DFT results

1. (HF)4(ClF) in I4, #79: r2SCAN+D4 volume of the conventional unit cell (Z = 2) 282.0 Å³
2. Sc5HfLi4 in P4/mmm, #123: PBEsol volume of the conventional unit cell (10 atoms) 209.0 Å³, volume per atom 20.90 Å³
3. D023 HfAl3 in I4/mmm: r2SCAN volume of the conventional unit cell (Z = 4) 269.6 Å³
4. Ga5AlP4Sb2 in Pmm2, #25: N12 volume of the conventional unit cell 268.7 Å³, number of formula units Z 1
5. LaAsO3 in R3m, #160: MACE-MPA-0 (machine-learned potential) volume of the conventional unit cell (hexagonal axes, 15 atoms) 316.7 Å³, volume per atom 21.11 Å³
6. IrAu3N in Pm-3m, #221: revPBE volume of the conventional unit cell 81.22 Å³, number of atoms in the cell 5
7. Sc6HfNb5O24 in P-1, #2: r2SCAN volume of the conventional unit cell 850.3 Å³, number of formula units Z 2, volume per atom 11.81 Å³
8. bct Sn in I4/mmm, #139: GFN1-xTB (tight binding) volume of the conventional unit cell 39.59 Å³, number of atoms in the cell 2
9. Li3BO3 in P2/c, #13: r2SCAN+rVV10 volume of the conventional unit cell (Z = 2) 116.8 Å³
10. Mg2Co3Ni3C2 in P-4m2, #115: RPBE volume of the conventional unit cell 111.7 Å³, number of atoms in the cell 10
11. SrMn2C2 in I4/mmm, #139: optB88-vdW (remark: doubtful: it relaxed to a cell whose proportions differ from the given one's by over 8%) volume of the conventional unit cell (10 atoms) 134.6 Å³, volume per atom 13.46 Å³
12. ordered ZnS0.5Se0.5 in P-4m2, #115: PBE volume of the conventional unit cell (8 atoms) 174.7 Å³